First-principles data

At the r²SCAN level, a neutral vacancy on the Pd sublattice in rhombohedral Ti$_{4}$Co$_{3}$Pd [R$\bar{3}$m] (periodic cell with 32 atoms) (remark: doubtful) shows an average outward movement of the atoms coordinating the defect site of -0.060 Å and a largest host-atom relaxation distance of 0.164 Å.
According to r²SCAN, a neutral C vacancy in La9In3C2 [P-3m1] (28-atom cell) has an average outward movement of the atoms coordinating the defect site of 0.041 Å and a largest host-atom relaxation distance of 0.130 Å.
At the r²SCAN level, a neutral Te antisite on the Cr site in rhombohedral CsCrTe$_{2}$ [R3m] (periodic cell with 28 atoms) shows an average outward movement of the atoms coordinating the defect site of 0.213 Å and a largest host-atom relaxation distance of 0.256 Å.
At the r²SCAN level, a neutral In vacancy in Y6PtIn2 [P-62m] (27-atom cell) shows an average outward movement of the atoms coordinating the defect site of -0.098 Å and a largest host-atom relaxation distance of 0.381 Å.
At the r²SCAN level, a neutral Sn vacancy (site 7 of 7) in Sn7Ge9 [P3m1] (48-atom cell) shows an average outward movement of the atoms coordinating the defect site of -0.753 Å and a largest host-atom relaxation distance of 2.355 Å.
At the r2SCAN+D3(BJ) level, a neutral Te vacancy (site 2 of 2) in Te3Se4 [C2/m] (35-atom cell) shows an average outward movement of the atoms coordinating the defect site of -0.037 Å and a largest host-atom relaxation distance of 0.596 Å.
According to r²SCAN, a neutral vacancy on the La sublattice in monoclinic LaAs$_{5}$ [P2$_{1}$/m] (periodic cell with 36 atoms) has an average outward movement of the atoms coordinating the defect site of -0.002 Å and a largest host-atom relaxation distance of 0.251 Å.
At the r²SCAN level, a neutral Pt antisite on the Mg site in orthorhombic MgSc$_{3}$Pt$_{2}$ [Pmc2$_{1}$] (periodic cell with 24 atoms) shows an average outward movement of the atoms coordinating the defect site of -0.025 Å and a largest host-atom relaxation distance of 0.461 Å.
According to r²SCAN, a neutral Si vacancy (next to 8 Ni and 1 Pt) in PtNi3Si2 [P4mm] (24-atom cell) has an average outward movement of the atoms coordinating the defect site of 0.013 Å and a largest host-atom relaxation distance of 0.097 Å.
According to r²SCAN, a neutral W antisite on the Hf site in trigonal HfWN [P3m1] (periodic cell with 27 atoms) has an average outward movement of the atoms coordinating the defect site of 0.133 Å and a largest host-atom relaxation distance of 0.225 Å.
According to r²SCAN, a neutral vacancy on the Ni sublattice in monoclinic Cu$_{2}$NiSnO$_{4}$ [P2/m] (periodic cell with 32 atoms) has an average outward movement of the atoms coordinating the defect site of 0.207 Å and a largest host-atom relaxation distance of 0.281 Å.
According to r²SCAN, a neutral vacancy on the Sb sublattice (site 4 of 4) in triclinic ordered GaAs$_{0.5}$Sb$_{0.5}$ [P1] (periodic cell with 48 atoms) has an average outward movement of the atoms coordinating the defect site of -0.391 Å and a largest host-atom relaxation distance of 0.641 Å.
At the r²SCAN level, a neutral vacancy on the Pd sublattice (site 1 of 5) in tetragonal ordered Zr$_{0.5}$Ti$_{0.5}$Pd$_{7}$ [P4/mmm] (periodic cell with 32 atoms) shows an average outward movement of the atoms coordinating the defect site of -0.015 Å and a largest host-atom relaxation distance of 0.016 Å.
At the GGA-PBEsol level, a neutral Ge vacancy in YLuGe2O7 [C2] (33-atom cell) shows an average outward movement of the atoms coordinating the defect site of 0.248 Å and a largest host-atom relaxation distance of 0.851 Å.
At the r²SCAN level, a neutral Li vacancy (site 2 of 2) in NaLi2BiBr6 [R3] (40-atom cell) shows an average outward movement of the atoms coordinating the defect site of 0.083 Å and a largest host-atom relaxation distance of 0.133 Å.
At the r²SCAN level, a neutral vacancy on the Ge sublattice (5-fold site) in tetragonal SrIrGe$_{3}$ [I4mm] (periodic cell with 25 atoms) shows an average outward movement of the atoms coordinating the defect site of 0.167 Å and a largest host-atom relaxation distance of 0.167 Å.